Simulation summary

crystal	space group	case	measured	theory	result
SnGe2Si	P-4m2	-	-	r²SCAN, harmonic	ω_upper/ω_lower of the lowest phonon gap (r2SCAN, 1 if none) 1.28; vibrational zero-point energy at the r²SCAN level 37.7 meV/atom; r2SCAN vibrational entropy at 298 K 124.0 J/(mol K); volumetric heat capacity at 298 K in the harmonic approximation (r2SCAN) 1.519 MJ/(m³·K)
intermetallic PdAuIn2	P-3m1	-	-	r²SCAN, harmonic	ω_upper/ω_lower of the lowest phonon gap (r2SCAN, 1 if none) 1.06; vibrational zero-point energy at the r²SCAN level 19.9 meV/atom; r2SCAN vibrational entropy at 298 K 176.4 J/(mol K)
Sc4SiTe3	P6_3/mmc	element: Te	-	r²SCAN+rVV10, harmonic	ω_upper/ω_lower of the lowest phonon gap (r2SCAN, 1 if none) 1.13; vibrational zero-point energy at the r²SCAN level 31.6 meV/atom; r2SCAN vibrational entropy at 298 K 266.4 J/(mol K); tellurium phonon band centre ωav (r2SCAN) 116 cm⁻¹; ⟨F⟩_Te (r²SCAN) 114 N/m; single-axis r.m.s. atomic displacement √⟨u²⟩ of Te at T = 0 K (r2SCAN meta-GGA) 0.0364 angstrom
elemental bismuth (Bi)	I-43d	-	Bi (R-3m): standard entropy = 56.7 J/(mol K) (298 K)	r²SCAN+rVV10, harmonic	ω_upper/ω_lower of the lowest phonon gap (r2SCAN, 1 if none) 1; vibrational zero-point energy at the r²SCAN level 9.1 meV/atom; r2SCAN vibrational entropy at 298 K 63.2 J/(mol K)
scandium niobium aluminum carbide Sc2Nb2AlC3	P6_3/mmc	element: Al	-	r²SCAN, harmonic	ω_upper/ω_lower of the lowest phonon gap (r2SCAN, 1 if none) 1.46; vibrational zero-point energy at the r²SCAN level 65.5 meV/atom; r2SCAN vibrational entropy at 298 K 152.8 J/(mol K); aluminum phonon band centre ωav (r2SCAN) 160 cm⁻¹; ⟨F⟩_Al (r²SCAN) 49 N/m; single-axis r.m.s. atomic displacement √⟨u²⟩ of Al at T = 0 K (r2SCAN meta-GGA) 0.0693 angstrom
scandium titanium nitride Sc5Ti3N8	R-3m	element: Ti	-	r²SCAN, harmonic	ω_upper/ω_lower of the lowest phonon gap (r2SCAN, 1 if none) 1; vibrational zero-point energy at the r²SCAN level 73.0 meV/atom; r2SCAN vibrational entropy at 298 K 234 J/(mol K); titanium phonon band centre ωav (r2SCAN) 251 cm⁻¹; ⟨F⟩_Ti (r²SCAN) 197 N/m; single-axis r.m.s. atomic displacement √⟨u²⟩ of Ti at T = 0 K (r2SCAN meta-GGA) 0.0393 angstrom
LuGeSe3	R-3	-	-	r²SCAN+rVV10, harmonic	ω_upper/ω_lower of the lowest phonon gap (r2SCAN, 1 if none) 1.13; vibrational zero-point energy at the r²SCAN level 27.3 meV/atom; r2SCAN vibrational entropy at 298 K 190.0 J/(mol K)
intermetallic Tb3Al	P6_3/mmc	-	-	r²SCAN, harmonic	ω_upper/ω_lower of the lowest phonon gap (r2SCAN, 1 if none) 1.33; vibrational zero-point energy at the r²SCAN level 20.9 meV/atom; r2SCAN vibrational entropy at 298 K 177.6 J/(mol K)
Y3Se2S2	C2/m	-	-	r²SCAN, harmonic	ω_upper/ω_lower of the lowest phonon gap (r2SCAN, 1 if none) 1.1; vibrational zero-point energy at the r²SCAN level 31.8 meV/atom; r2SCAN vibrational entropy at 298 K 230.3 J/(mol K)
bismuth palladium oxide BiPd3O6	Cmmm	-	-	r²SCAN, harmonic	ω_upper/ω_lower of the lowest phonon gap (r2SCAN, 1 if none) 1; vibrational zero-point energy at the r²SCAN level 60.9 meV/atom; r2SCAN vibrational entropy at 298 K 212 J/(mol K)
sodium silver aluminum fluoride NaAgAl2F8	Amm2	-	-	r²SCAN, harmonic	ω_upper/ω_lower of the lowest phonon gap (r2SCAN, 1 if none) 1; vibrational zero-point energy at the r²SCAN level 58.4 meV/atom; r2SCAN vibrational entropy at 298 K 272 J/(mol K)
intermetallic Ir6ZnGa5	Immm	-	-	r²SCAN, harmonic	ω_upper/ω_lower of the lowest phonon gap (r2SCAN, 1 if none) 1; vibrational zero-point energy at the r²SCAN level 28.8 meV/atom; r2SCAN vibrational entropy at 298 K 416 J/(mol K)
calcium tin arsenide CaSnAs	P4/nmm	-	-	r²SCAN+rVV10, harmonic	ω_upper/ω_lower of the lowest phonon gap (r2SCAN, 1 if none) 1.06; vibrational zero-point energy at the r²SCAN level 24.8 meV/atom; r2SCAN vibrational entropy at 298 K 118.5 J/(mol K)
intermetallic Pd6Ag5Zn	P4/mmm	-	-	r²SCAN, harmonic	ω_upper/ω_lower of the lowest phonon gap (r2SCAN, 1 if none) 1; vibrational zero-point energy at the r²SCAN level 24.4 meV/atom; r2SCAN vibrational entropy at 298 K 460 J/(mol K)
melilite-type Sr2ZnGe2O7	-	-	-	r²SCAN, harmonic	ω_upper/ω_lower of the lowest phonon gap (r2SCAN, 1 if none) 1.05; vibrational zero-point energy at the r²SCAN level 63.8 meV/atom; r2SCAN vibrational entropy at 298 K 276 J/(mol K)
AcCdPO	P4/nmm	-	-	r²SCAN, harmonic	ω_upper/ω_lower of the lowest phonon gap (r2SCAN, 1 if none) 1.11; vibrational zero-point energy at the r²SCAN level 35.9 meV/atom; r2SCAN vibrational entropy at 298 K 132.8 J/(mol K)
PmAu5	F-43m	-	-	r²SCAN, harmonic	ω_upper/ω_lower of the lowest phonon gap (r2SCAN, 1 if none) 1; vibrational zero-point energy at the r²SCAN level 15.2 meV/atom; r2SCAN vibrational entropy at 298 K 317.4 J/(mol K)
PtGe3O8	P-421m	-	-	r²SCAN, harmonic	ω_upper/ω_lower of the lowest phonon gap (r2SCAN, 1 if none) 1.14; vibrational zero-point energy at the r²SCAN level 82.7 meV/atom; r2SCAN vibrational entropy at 298 K 173 J/(mol K)
calcium molybdenum oxide Ca3MoO6	R-3	-	-	r²SCAN, harmonic	ω_upper/ω_lower of the lowest phonon gap (r2SCAN, 1 if none) 1.04; vibrational zero-point energy at the r²SCAN level 64.2 meV/atom; r2SCAN vibrational entropy at 298 K 188 J/(mol K)
dysprosium magnesium sulfide Dy2MgS4	Fd-3m	-	-	r²SCAN, harmonic	ω_upper/ω_lower of the lowest phonon gap (r2SCAN, 1 if none) 1.08; vibrational zero-point energy at the r²SCAN level 36.6 meV/atom; r2SCAN vibrational entropy at 298 K 214.9 J/(mol K)
Ca3Co2O7	Cmc21	-	-	harmonic phonons (r²SCAN, with PBEsol+U's Born charges)	ω_upper/ω_lower of the lowest phonon gap (r2SCAN, 1 if none) 1.02; vibrational zero-point energy at the r²SCAN level 63.6 meV/atom; r2SCAN vibrational entropy at 298 K 223 J/(mol K); r²SCAN-calculated harmonic lattice heat capacity Cv at 298 K 235 J/(mol K); volumetric heat capacity at 298 K in the harmonic approximation (r2SCAN) 3.02 MJ/(m³·K)
yttrium scandium vanadium oxide Y7ScV8O32	I-4	-	-	r²SCAN, harmonic	ω_upper/ω_lower of the lowest phonon gap (r2SCAN, 1 if none) 1.41; vibrational zero-point energy at the r²SCAN level 72.8 meV/atom; r2SCAN vibrational entropy at 298 K 864 J/(mol K)
intermetallic BaPd2Zn2	I4/mmm	-	-	r²SCAN+rVV10, harmonic	ω_upper/ω_lower of the lowest phonon gap (r2SCAN, 1 if none) 1; vibrational zero-point energy at the r²SCAN level 21.0 meV/atom; r2SCAN vibrational entropy at 298 K 215.5 J/(mol K)
potassium bismuth vanadium oxide KBi2VO6	Cc	-	-	r²SCAN+rVV10, harmonic	ω_upper/ω_lower of the lowest phonon gap (r2SCAN, 1 if none) 1.04; vibrational zero-point energy at the r²SCAN level 56.6 meV/atom; r2SCAN vibrational entropy at 298 K 269 J/(mol K)
intermetallic CaPd4Al	P4/mmm	-	-	r²SCAN, harmonic	ω_upper/ω_lower of the lowest phonon gap (r2SCAN, 1 if none) 1.14; vibrational zero-point energy at the r²SCAN level 29.7 meV/atom; r2SCAN vibrational entropy at 298 K 210.0 J/(mol K)
Ruddlesden-Popper dibarium stannate (Ba2SnO4)	I4/mmm	-	-	r²SCAN+rVV10, harmonic	ω_upper/ω_lower of the lowest phonon gap (r2SCAN, 1 if none) 1.07; vibrational zero-point energy at the r²SCAN level 50.0 meV/atom; r2SCAN vibrational entropy at 298 K 182.0 J/(mol K)
α-phosphorus(V) nitride (P3N5)	C2/c	-	-	r²SCAN, harmonic	ω_upper/ω_lower of the lowest phonon gap (r2SCAN, 1 if none) 1.04; vibrational zero-point energy at the r²SCAN level 119.1 meV/atom; r2SCAN vibrational entropy at 298 K 89.6 J/(mol K)
corundum (aluminum(III) oxide) (Al2O3)	-	-	standard entropy = 51 J/(mol K) (hexagonal, 298.15 K)	r²SCAN, harmonic	ω_upper/ω_lower of the lowest phonon gap (r2SCAN, 1 if none) 1; vibrational zero-point energy at the r²SCAN level 93.3 meV/atom; r2SCAN vibrational entropy at 298 K 51.0 J/(mol K)
CsRbGa2TaO5(AsO4)	P2_1	-	-	r²SCAN, harmonic	ω_upper/ω_lower of the lowest phonon gap (r2SCAN, 1 if none) 1.29; vibrational zero-point energy at the r²SCAN level 63.9 meV/atom; r2SCAN vibrational entropy at 298 K 376 J/(mol K)
intermetallic Mg2Pt	I4/mcm	-	-	r²SCAN, harmonic	ω_upper/ω_lower of the lowest phonon gap (r2SCAN, 1 if none) 1.07; vibrational zero-point energy at the r²SCAN level 34.0 meV/atom; r2SCAN vibrational entropy at 298 K 96.6 J/(mol K)
ZrCoGa	P-62m	-	-	r²SCAN, harmonic	ω_upper/ω_lower of the lowest phonon gap (r2SCAN, 1 if none) 1; vibrational zero-point energy at the r²SCAN level 32.3 meV/atom; r2SCAN vibrational entropy at 298 K 93.9 J/(mol K)
ZnSiAsP	I2_12_12_1	-	-	r²SCAN, harmonic	ω_upper/ω_lower of the lowest phonon gap (r2SCAN, 1 if none) 1.15; vibrational zero-point energy at the r²SCAN level 46.6 meV/atom; r2SCAN vibrational entropy at 298 K 104.4 J/(mol K)